{"formula": "BiSbPo3", "sg": "R3m", "xc": "HSE06 hybrid DFT", "calculated Eg [eV]": 0.05}
{"formula": "Nb5Ta7", "sg": "Cmmm, no. 65", "case": "Mo incorporated on the Nb sublattice (Mo_Nb) (site 3 of 3), 1 out of 10", "xc": "SG4", "remark": "doubtful: it includes the strain energy of another functional's geometry", "ΔE_sub [eV]": -0.25}
{"formula": "In2Ba3P4", "sg": "C2/c, no. 15", "case": "Sn incorporated on the In sublattice (Sn_In)", "xc": "DD-RSH-CAM", "remark": "further charges may be stable", "trap level Et − Ev (1+/1-) [eV]": 1.52, "trap depth Ec − Et (1+/1-) [eV]": 0.40, "trap level Et − Ev (1-/2-) [eV]": 1.66, "trap depth Ec − Et (1-/2-) [eV]": 0.26}
{"formula": "Mg4Pd3", "sg": "R-3", "xc": "SOGGA", "remark": "doubtful", "density of states within about 0.4 eV of the Fermi energy [states/eV per atom]": 0.388}
{"formula": "MnP-type PtGe", "case": "(001) surface", "xc": "r2SCAN meta-GGA", "E_vac − EF [eV]": 4.76}
{"formula": "SnFe8Nb3", "sg": "P3m1, no. 156", "xc": "r2SCAN meta-GGA", "Nb 4d PDOS per atom integrated over occupied states": 4.4, "centre of gravity of the occupied Nb 4d states with respect to the Fermi energy [eV]": -2.45, "Fe 3d PDOS per atom integrated over occupied states": 6.7, "centre of gravity of the occupied Fe 3d states with respect to the Fermi energy [eV]": -2.62, "Sn 5s PDOS per atom integrated over occupied states": 1.4, "centre of gravity of the occupied Sn 5s states with respect to the Fermi energy [eV]": -8.65}
{"formula": "Ni13Gd4C4", "sg": "Cmmm, no. 65", "xc": "r2SCAN meta-GGA", "bulk modulus B0 [GPa]": 167}
{"formula": "ScNbVMn3", "sg": "P63mc", "xc": "r2SCAN meta-GGA", "V/N [Å^3/atom]": 15.2}
{"formula": "Nb2Sr6O11", "sg": "P1, no. 1", "xc": "r2SCAN meta-GGA", "refractive index with the optical electric field at polar angle 85° from the z-axis and azimuthal angle −36° from the x-axis": 1.923, "refractive index with the optical electric field at polar angle 50° from the z-axis and azimuthal angle 58° from the x-axis": 1.943, "refractive index with the optical electric field at polar angle 40° from the z-axis and azimuthal angle −132° from the x-axis": 1.945}
{"formula": "InPd2Ca", "sg": "Fm-3m, no. 225", "xc": "r2SCAN meta-GGA", "bulk modulus B0 [GPa]": 92}
{"formula": "ScLiGe", "sg": "P-62m, no. 189", "xc": "r2SCAN meta-GGA", "solar absorptance of an opaque sample [%]": 49, "T_vis of a 10 nm film [%]": 20, "width of the hyperbolic region [eV]": 0.00, "mean imaginary dielectric constant ε₂ due to interband transitions at wavelengths of 800 to 2500 nm": 15}
{"formula": "witherite (BaCO3)", "sg": "Pnma, no. 62", "case": "neutral O vacancy defect (Vac_O), under oxygen-rich conditions, 8d position at fractional coordinates 0.08, 0.04, 0.82", "xc": "r2SCAN meta-GGA", "formation energy before geometry optimization [eV]": 5.02, "change in net magnetic moment [μ_B]": 0.0}
{"formula": "Cs2PuO4H2", "sg": "P-1, no. 2", "xc": "r2SCAN meta-GGA", "m(Pu) [μ_B]": 3.55}
{"formula": "Sc2Se2S", "sg": "C2/m, no. 12", "xc": "HSE06+SOC", "largest principal value of the undoped σ/τ tensor at 900 K [×10¹⁸ per Ω m s]": 0.0014, "undoped electrical conductivity normalised by relaxation time τ (second principal axis, 900 K) [×10¹⁸ per Ω m s]": 0.0014, "σ/τ (no doping, third principal direction, T = 900 K) [×10¹⁸ per Ω m s]": 0.0012}
{"formula": "Si0.075Hf0.925O2", "sg": "P2_1/c, no. 14", "case": "chemically disordered alloy", "xc": "r2SCAN meta-GGA", "mean nearest-neighbour Hf–O distance [Å]": 2.15, "mean nearest-neighbour Si–O distance [Å]": 2.05}
{"formula": "NaTi2Cl7", "sg": "P21/m", "xc": "r²SCAN+U+rVV10", "modulus of the titanium nuclear quadrupole coupling e²Qq/h [MHz]": 35.2, "maximum titanium nuclear quadrupole resonance (NQR) frequency [MHz]": 7.54}
{"formula": "CuPd3Ca2", "sg": "R-3m, no. 166", "case": "(11-23) surface", "xc": "r2SCAN meta-GGA", "surface energy per unit area [J/m2]": 1.14}
{"formula": "V6NiBi2", "sg": "P-62m", "case": "on the lattice of Ti6NiBi2", "xc": "r2SCAN meta-GGA", "remark": "doubtful", "speed of sound (shear waves, polycrystal) [km/s]": 1.900, "Debye temperature from elastic constants [K]": 239.7}
{"formula": "PtGe2 deposited on ZnO(0001)", "xc": "r²SCAN with HSE06 band edges", "remark": "this method failed its lab check", "electron Schottky barrier [eV]": 0.14, "hole Schottky barrier [eV]": 2.36}
{"formula": "AuPd2Ni", "sg": "R-3m, no. 166", "xc": "r2SCAN meta-GGA", "average Bader charge of Ni [e]": 0.37, "average Bader charge of Pd [e]": -0.14, "average Bader charge of Au [e]": -0.08}
{"formula": "Sm2SiO4Se", "sg": "Pbcm, no. 57", "case": "samarium 3d core state, reference: fcc samarium, in space group 225", "xc": "r2SCAN meta-GGA", "BE shift [eV]": 1.81, "initial-state contribution to the binding energy shift [eV]": -0.23, "final-state screening contribution to the chemical shift [eV]": 2.04}
{"formula": "Pb2CoWO6", "sg": "C2/m", "xc": "r²SCAN+U", "single-crystal elastic constant C44 [GPa]": 22.8, "single-crystal elastic constant C55 [GPa]": 47.8, "single-crystal elastic constant C66 [GPa]": 44.1, "single-crystal elastic constant C15 [GPa]": -16.6, "single-crystal elastic constant C25 [GPa]": 5.9, "single-crystal elastic constant C35 [GPa]": 3.3}
{"formula": "TiGeO4", "sg": "P21/c", "case": "holes", "xc": "HSE06+SOC", "900 K Seebeck coefficient when doped to 1e+18 carriers per cubic centimeter [μV/K]": 699, "900 K Seebeck coefficient when doped to 1e+19 carriers per cubic centimeter [μV/K]": 501, "900 K Seebeck coefficient when doped to 1e+20 carriers per cubic centimeter [μV/K]": 305, "900 K Seebeck coefficient when doped to 1e+21 carriers per cubic centimeter [μV/K]": 130}
{"formula": "olivine FePO4", "sg": "Pnma", "xc": "r²SCAN+U", "hole eff. mass (a direction) [m₀]": 3.4, "hole effective mass along [010] [m₀]": 3.5}